We ran DFT-PBEsol on the (101) surface of Cs2SeF4Cl2 [I4/m] (5.8 Å film) and found that its surface IP is 6.09 eV.

When the (1 0 1) face of strontium calcium zinc fluoride (SrCaZn2F8) [I-4] (F termination above Zn, from the bulk band edges) is calculated with DFT (r2SCAN), the surface IP is 8.61 eV.